Calculated properties

Ni3Si4 in R-3m, no. 166 by PBEsol -> density of states within about 0.4 eV of the Fermi energy 0.315 states/eV per atom
Sn2MgO3 in Pmn21 by MVS -> electron band mass 0.40 m0
Li4BiNiO6 in C2 by r2SCAN+U shifted to the HSE06 gap -> theoretical absorption threshold measured from the band-gap energy 0.13 eV, direct optical absorption onset E_onset at 10 μm⁻¹ 3.38 eV, 589 nm absorption coefficient due to k-conserving transitions 0.00 per μm, photovoltaic efficiency limit of a 0.5 μm film from direct optical transitions 7.2 %
Ba4Ag2Au in C2/m by r2SCAN -> electronic density of states at the Fermi level N(E_F) 0.76 per eV per atom
ZrS in P4/nmm by r2SCAN -> rms thermal displacement of Zr atoms parallel to c at 298 K 0.091 angstrom, root-mean-square displacement of zirconium perpendicular to the c axis at 298 K 0.093 angstrom, rms thermal displacement of S atoms parallel to c at 298 K 0.102 angstrom, root-mean-square displacement of sulfur perpendicular to the c axis at 298 K 0.084 angstrom
SrLa2SnO6 in R-3 by PBEsol -> electron band mass 0.48 m0
SnPd6Ba2Sb in C2/m, no. 12 by r2SCAN -> imaginary part of the interband dielectric function at 3 eV 8.9, imaginary part of the interband dielectric function at 5 eV 4.4
Hf2ON2 in P1 by r2SCAN -> bulk/shear modulus ratio 2.09, longitudinal sound velocity v_L 5.94 km s⁻¹, S-wave velocity V_S 3.21 km s⁻¹, average speed of sound 3.59 km s⁻¹, Debye temperature (Θ_D) 458 K, κ_L,min 1.3 W m⁻¹ K⁻¹
GaAs, P incorporated on the Ga sublattice, defect formation energy minimized over growth conditions by r2SCAN with HSE06 band edges -> defect formation energy of the +2 charge state for E_F at the valence band edge 0.74 eV, defect formation energy of the +1 charge state for E_F at the valence band edge 1.24 eV, defect formation energy of the 0 charge state for E_F at the valence band edge 2.09 eV, defect formation energy of the -1 charge state for E_F at the valence band edge 3.67 eV, defect formation energy of the -2 charge state for E_F at the valence band edge 5.45 eV
wurtzite ZnO in P63mc, As on Zn's site by r2SCAN with HSE06 band edges (remark: further charges may be stable) -> ZPL position for hole capture by a center of charge +1 1.40 eV, lattice relaxation energy for hole capture by the +1 charge state 0.87 eV, mean energy of the phonons coupled to hole capture by a centre of charge +1 51 meV, lower bound on the Huang–Rhys factor S for hole capture in charge state +1 17.2, classical barrier ΔE_b for non-radiative hole capture in the +1 charge state 0.08 eV
HoNdCl3 in C2/m, no. 12 by r2SCAN+rVV10 shifted to the HSE06 gap -> refractive index along the b axis at 589 nm 3.04, index of refraction at 24° to the a-axis for a wavelength of 589 nm 1.79, refractive index at 589 nm at 51° to the c axis 2.88
ZrNpU2N4 in P2/m, no. 10 by r2SCAN -> n(U 6d) per atom summed over filled states 2.0, normalized first moment of the occupied U 6d projected density of states about E_F -3.32 eV, n(U 5f) per atom summed over filled states 2.8, normalized first moment of the occupied U 5f projected density of states about E_F -1.00 eV, n(Np 6d) per atom summed over filled states 1.9, normalized first moment of the occupied Np 6d projected density of states about E_F -3.25 eV
PbZrB2O6 in R-3c, no. 167 by r2SCAN shifted to the HSE06 gap -> ordinary refractive index at 589 nm 2.00, index of refraction for c-polarized light (589 nm) 1.93
Pu2KF6 in I4/mmm, no. 139 by r2SCAN+U -> Drude plasma energy ħΩ_p 0.69 eV, RMS Fermi velocity 0.65 ×10⁵ m/s, ρλ 69.8 ×10⁻¹⁶ Ω m², minimum unscreened plasma frequency 0.04 eV, maximum plasma frequency 0.85 eV, resistivity–mean free path product along the best axis 46.6 ×10⁻¹⁶ Ω m²
Sc3AsTe3(100) surface in I4132, no. 214 by r2SCAN -> specific surface energy 0.44 J/m^2
NiPt2Se6 in C2/m by r2SCAN with spin–orbit coupling (remark: The undoped crystal's own electrons and holes change the coefficient by 10 μV/K or more up to 10²⁰ per cm³ at 300 K, up to 10²⁰ at 600 K and up to 10²¹ at 900 K, and the second set's often at heavier doping and lower temperature too. Those values, of which some even have their sign reversed, hang on the overlap, and on giving electrons and holes the same relaxation time. r2SCAN can close a real gap. HSE06 gives these bands a gap of 0.11 eV) -> intrinsic thermopower at 300 K -63 μV K⁻¹, intrinsic thermopower at 600 K -72 μV K⁻¹, intrinsic thermopower at 900 K -59 μV K⁻¹
Au2USi2 in P4/nmm, no. 129 by r2SCAN -> ρλ product along the least favorable axis 28.2 ×10⁻¹⁶ Ω m²
Pr4As3Se in Cmmm by r2SCAN -> shear modulus 49 GPa, tensile modulus 120 GPa
bixbyite La2O3, O 1s XPS peak, reference: IrO2, in space group 136 by r2SCAN -> binding energy below the valence band edge 527.19 eV, XPS binding energy shift -2.81 eV, initial-state shift -4.10 eV, screening contribution to ΔE_B 1.29 eV
CoRuSc4 in P4/mmm, no. 123, +1% isotropic strain within the (001) plane by PBEsol+DMFT -> largest persistent d-electron local moment in the paramagnet 0.461 μ_B, largest equal-time local magnetic moment of any d shell 1.458 μ_B, quasi-particle mass in units of the bare band mass 1.367
a-TiO2–GeO2–SiO2 (85 mol% TiO2, 10 mol% GeO2, 5 mol% SiO2) by r2SCAN with HSE06's shift (remark: a learned potential made the glass) -> theoretical Tauc gap 4.161 eV, refractive index at 633 nm 2.271
CrK2RbF8 in P2/m, no. 10 by r2SCAN+U -> minimum chromium–fluorine bond distance d_min 1.81 angstrom, shortest F–F distance 2.00 angstrom, minimum potassium–fluorine bond distance d_min 2.56 angstrom, minimum rubidium–fluorine bond distance d_min 3.04 angstrom
V2Ta2C3(001) surface in C2/m, no. 12 by r2SCAN -> work function 3.77 eV
ZnAgSrSi2 in I-4m2, no. 119 by OFR2 (remark: doubtful: it includes the strain energy of another functional's geometry) -> ΔE_f -0.34 eV per atom